orthorhombic Ga3Pd in Cmcm was studied in GGA-PBEsol (remark: doubtful: it relaxed to a cell whose proportions differ from the given one's by over 8%), where its unit-cell volume (16 atoms) equals 263.7 Å³. tetragonal BiTl2AuBa in I4mm was studied in r²SCAN, where its unit-cell volume (10 atoms) equals 318.4 Å³. Within DFT-LDA, aluminum antimonide is found to have a unit-cell volume (Z = 4) of 227.4 Å³. Within DFT-LDA, Ge2SbGaTe5 in P3m1 is found to have a unit-cell volume of 243.3 Å³, a number of atoms in the cell of 9 and a volume per atom of 27.03 Å³. Within HSE, tetragonal HgAg2GeSe4 in I-42m is found to have a unit-cell volume of 427.9 Å³ and a number of formula units Z of 2. monoclinic Mo3WV4O22 in Cc was studied in r²SCAN+U, where its unit-cell volume equals 1572 Å³ and its number of formula units Z equals 4. RuF2Cl2 in Cmmm was studied in DFT-LDA (remark: not the ground state), where its unit-cell volume (Z = 2) equals 159.1 Å³ and its volume per atom equals 15.91 Å³. tetragonal molybdenum tetrafluoride in P4_2/mnm was studied in r²SCAN+U+rVV10, where its unit-cell volume (20 atoms) equals 264.8 Å³. trigonal NbSi5C6 in P3m1 was studied in GFN1-xTB (tight binding), where its unit-cell volume equals 140.6 Å³, its number of formula units Z equals 1 and its volume per atom equals 11.72 Å³. Within PET-MAD-S 1.6 (machine-learned potential), monoclinic Pd7MgSb2As2 in C2/m is found to have a unit-cell volume (24 atoms) of 458.2 Å³. Within r²SCAN+D4, MgIn2SeS3 in P1 is found to have a unit-cell volume (7 atoms) of 181.4 Å³. Within r²SCAN+SOC, Sc2RuBi in P4/mmm is found to have a unit-cell volume of 84.51 Å³ and a number of atoms in the cell of 4.